Task: estimate the r²SCAN+U shifted to the HSE06 gap result for Gd3UO4Cl4 (space group Pmm2, orthorhombic).
Answer: calculated absorption onset energy minus bandgap 0.65 eV, E_onset (direct absorption, α = 10/μm) 6.46 eV, direct-transition absorption coefficient α(589 nm) 0.00 per μm and photovoltaic efficiency limit of a 0.5 μm film from direct optical transitions 6.4 %

Q: What does r²SCAN shifted to the HSE06 gap give for Li3ScP2 (space group P-3m1)?
A: The calculated absorption onset energy minus bandgap is 1.29 eV, the E_onset (direct absorption, α = 10/μm) is 1.93 eV, the direct-transition absorption coefficient α(589 nm) is 16 per μm and the photovoltaic efficiency limit of a 0.5 μm film from direct optical transitions is 3.2 %.

Task: estimate the r²SCAN shifted to the HSE06 gap result for Li3Ce2YSe6 (space group C2/m, monoclinic).
Answer: calculated absorption onset energy minus bandgap 0.53 eV, E_onset (direct absorption, α = 10/μm) 4.84 eV, direct-transition absorption coefficient α(589 nm) 0.00 per μm and photovoltaic efficiency limit of a 0.5 μm film from direct optical transitions 2.9 %

Q: What does r²SCAN shifted to the HSE06 gap give for AgV2O6 (space group C2/c, monoclinic)?
A: The calculated absorption onset energy minus bandgap is 0.08 eV, the E_onset (direct absorption, α = 10/μm) is 1.90 eV, the direct-transition absorption coefficient α(589 nm) is 17 per μm and the photovoltaic efficiency limit of a 0.5 μm film from direct optical transitions is 23.2 %.

Q: What does r²SCAN+rVV10 shifted to the HSE06 gap give for AuPuI6 (space group P-1, triclinic)?
A: The calculated absorption onset energy minus bandgap is 0.14 eV, the E_onset (direct absorption, α = 10/μm) is 1.51 eV and the photovoltaic efficiency limit of a 0.5 μm film from direct optical transitions is 28.6 %.

Task: estimate the r²SCAN shifted to the HSE06 gap result for CuSnSbO6 (space group P42nm, tetragonal).
Answer: calculated absorption onset energy minus bandgap 0.25 eV, E_onset (direct absorption, α = 10/μm) 2.69 eV, direct-transition absorption coefficient α(589 nm) 0.00 per μm and photovoltaic efficiency limit of a 0.5 μm film from direct optical transitions 11.4 %

Task: estimate the r²SCAN+rVV10 shifted to the HSE06 gap result for KGdZnTe3 (space group Cmcm, orthorhombic).
Answer: calculated absorption onset energy minus bandgap 0.23 eV, E_onset (direct absorption, α = 10/μm) 2.71 eV, direct-transition absorption coefficient α(589 nm) 0.00 per μm and photovoltaic efficiency limit of a 0.5 μm film from direct optical transitions 14.6 %

Q: What does r²SCAN shifted to the HSE06 gap give for Cu2MnGeS4 (space group I-42m, tetragonal)?
A: The calculated absorption onset energy minus bandgap is 0.03 eV, the E_onset (direct absorption, α = 10/μm) is 2.76 eV, the direct-transition absorption coefficient α(589 nm) is 4.1 per μm and the photovoltaic efficiency limit of a 0.5 μm film from direct optical transitions is 23.4 %.